Calculated properties

largely disordered Ir3Sr on amorphous ZrO2 with 4.5 O/nm² between them by r2SCAN (remark: a learned potential made the glass; this method failed its lab check) → effective gate work function φ_m,eff 4.180 eV